First-principles data

Formula  Space group  Case  Theory  Result
Cu2ZnGeSe2S2  Pmn21  -  harmonic phonons in HSE06 (as a correction to r2SCAN's)  vibrational entropy at 298 K by HSE06 267.2 J/(mol K); harmonic heat capacity at 298 K by HSE06 184.8 J/(mol K); ratio of the lowest phonon gap's upper edge to its lower (1 if there is no gap) by HSE06 1.15; highest phonon at Γ without the LO shift by HSE06 381 cm⁻¹; most imaginary phonon (negative, or 0 if there is none) by HSE06 0 cm⁻¹; lowest optical phonon at Γ (negative if imaginary) by HSE06 58 cm⁻¹
orthorhombic ZnRh₆V₅  No. 71  -  DFT-r2SCAN  energy above hull 22 meV/atom; cohesive energy 5.23 eV/atom; states at Fermi level 0.53 per eV per atom; unenhanced Sommerfeld coefficient 15.0 mJ/(mol K²); density 9.63 g/cm³
rhombohedral Al₄B₆O₁₅  No. 146  -  a learned potential, quasi-harmonic to first order, at constant pressure, without any electrons' part, on a structure that the potential relaxed and DFT didn't  heat capacity at constant pressure at 300 K by a learned potential 335 J/(mol K)
rhombohedral PtNi₂Sc₄  No. 166  -  DFT-r2SCAN  energy above hull 82 meV/atom; cohesive energy 5.08 eV/atom; states at Fermi level 0.63 per eV per atom; unenhanced Sommerfeld coefficient 10.50 mJ/(mol K²); density 6.50 g/cm³; formation energy with spin-orbit coupling -0.631 eV/atom
Ni3Ga4  -  -  DFT-r2SCAN  volume change on forming from the elements -15.8 %; heat of formation -275.8 kJ/mol; energy above competing phases 7.7 kJ/mol
monoclinic Ag₄Pd₂Sc₃  No. 15  -  DFT-r2SCAN  energy above hull 68 meV/atom; cohesive energy 3.97 eV/atom; states at Fermi level 0.51 per eV per atom; unenhanced Sommerfeld coefficient 10.89 mJ/(mol K²); density 8.03 g/cm³
tetragonal MoWSc₂  No. 99  -  PBEsol+DMFT  electronic heat capacity coefficient γ 6.408 mJ/(mol K²)
monoclinic Co₃Sc₆As₂P  No. 5  -  PBEsol+DMFT  electronic heat capacity coefficient γ 28.26 mJ/(mol K²)
orthorhombic Hf₂CoLaN₄  No. 63  -  DFT-r2SCAN  energy above hull 41 meV/atom; cohesive energy 6.58 eV/atom; states at Fermi level 0.23 per eV per atom; unenhanced Sommerfeld coefficient 4.32 mJ/(mol K²); density 10.07 g/cm³; formation energy with spin-orbit coupling -1.509 eV/atom
tetragonal GaIr₂BaAs  No. 107  -  DFT-r2SCAN  energy above hull 14 meV/atom; cohesive energy 5.12 eV/atom; states at Fermi level 0.21 per eV per atom; unenhanced Sommerfeld coefficient 2.45 mJ/(mol K²); density 10.4 g/cm³; formation energy with spin-orbit coupling -0.695 eV/atom
rhombohedral CuNiCo₂  No. 160  (11-20)-oriented surface, 3.7 Å thin film  PBEsol+DMFT  electronic heat capacity coefficient γ 144.20 mJ/(mol K²)
hexagonal Tl₃AsO₄  No. 173  -  DFT-r2SCAN  vibrational entropy (50 K) 70.4 J/(mol K); vibrational entropy (100 K) 136.8 J/(mol K); vibrational entropy (200 K) 227.2 J/(mol K); vibrational entropy (298 K) 289.6 J/(mol K); vibrational entropy (600 K) 414.4 J/(mol K); vibrational entropy (1000 K) 512.8 J/(mol K)